First-principles data

Formula; Symmetry; Case; Functional; Result
AgLuS2; I41md, #109; at 1.5 GPa; HSE; "calculated minimum direct energy gap 3.227 eV; hole effective mass m_h* harmonically averaged over directions 0.507 m₀"
O7Si2SnZr; C2, #5; on the lattice of SnZrGe2O7; mTASK; calculated minimum direct energy gap 4.509 eV
AuCs3K2Sb2; R-3m, #166; +1.2% biaxial strain in the (0001) plane; HSE; calculated minimum direct energy gap 1.920 eV
GeNi2SiTi2; R3m, #160; -; HSE; calculated minimum direct energy gap 1.517 eV